PtWTi2 in Fm-3m by MS-B86bl -> volume per atom 15 Å³/atom
ZnAs2 in I4122 by DFT-r2SCAN (remark: signs depend on the cell's orientation) -> electronic EO coefficient r41^el 0.00 pm/V
Rb2NaRhCl6 in P-3m1, (11-20) surface, 10.4 Å film by MS2 (remark: doubtful: it includes the strain energy of another functional's geometry) -> surface energy 0.2 J m⁻²
NpPaTlO6 in Imma by DFT-r2SCAN -> distance to the convex hull 81 meV atom⁻¹, E_coh 6.25 eV/atom, volumetric mass density 7.22 g/cm³, spin-orbit-corrected formation energy per atom -2.956 eV/atom
Hg2CdSe2Te in Imm2, on the lattice of MgHg2Se2Te by PET-OMat-S (machine-learned potential) (remark: without LO-TO splitting) -> highest optical phonon frequency at Γ 174 cm⁻¹
Al3NiTi2 in R-3m, on the lattice of Hf2NiAl3 by DFT-HSE06 -> theoretical band gap 0.0 eV
IrFeS4 in P21/c by DFT-HSE06 -> maximum magnitude of the atomic-sphere moment μ(S) 0.16 μ_B, maximum magnitude of the atomic-sphere moment μ(Fe) 0.16 μ_B
BaB2S4 in Cc by DFT-r2SCAN -> electronic contribution to the dielectric constant 4.53, ionic dielectric constant 4.43, index of refraction 2.13, n_max − n_min 0.156, reflectance in the transparent region below the gap 0.130, electronic part of the polarisability (αel) 19.6 Å³ per formula unit
Y3Au2Sn4 in C2/m by DFT-r2SCAN -> unscreened Drude ħω_p 3.28 eV, minimum Drude plasma frequency over polarization directions 2.84 eV, first (lowest) plasmon energy 13.04 eV, αs (opaque sample) 47 %, fraction of daylight transmitted by a 10-nm-thick film 26 %, width of the hyperbolic region 0.00 eV
NbAm2YbO6 in P21/c by DFT-r2SCAN -> 5f orbital population per Am atom (occupied states) 6.7, centroid of the occupied Am 5f PDOS (E_VBM = 0) -0.31 eV, 4d orbital population per Nb atom (occupied states) 2.6, centroid of the occupied Nb 4d PDOS (E_VBM = 0) -6.35 eV, 2p orbital population per O atom (occupied states) 4.8, centroid of the occupied O 2p PDOS (E_VBM = 0) -5.10 eV
Si(001) with a ZrSi2 overlayer, with B segregated at the interface by r2SCAN with HSE06 band edges (remark: this method failed its lab check) -> n-SBH 0.69 eV, p-SBH 0.43 eV
MoVS4 in Amm2, on the lattice of WMoS4 by TASK -> DOS near EF (about ±0.2 eV) 0.417 states/eV per atom
Mg2BO3F in Pnma, electron carriers by HSE06 + SOC -> Seebeck coefficient S at T = 300 K and doping concentration 1e+18 cm⁻³ -397 μV/K, Seebeck coefficient S at T = 300 K and doping concentration 1e+19 cm⁻³ -207 μV/K, Seebeck coefficient S at T = 300 K and doping concentration 1e+20 cm⁻³ -65 μV/K
NpRb3F8 in I4/mmm by r2SCAN+U -> 2p orbital population per F atom (occupied states) 5.5, centroid of the occupied F 2p PDOS (E_VBM = 0) -2.24 eV
Sn7Ti3O20 in Cmmm, electron carriers by HSE06 + SOC -> Seebeck coefficient S at T = 300 K and doping concentration 1e+18 cm⁻³ -553 μV/K, Seebeck coefficient S at T = 300 K and doping concentration 1e+19 cm⁻³ -357 μV/K, Seebeck coefficient S at T = 300 K and doping concentration 1e+20 cm⁻³ -178 μV/K, Seebeck coefficient S at T = 300 K and doping concentration 1e+21 cm⁻³ -63 μV/K
TiAl3 in I4/mmm by DFT-r2SCAN -> theoretical band gap 0.0 eV; vs experimental value: TiAl3 (phase not stated): band gap 0 eV (metallic, no gap)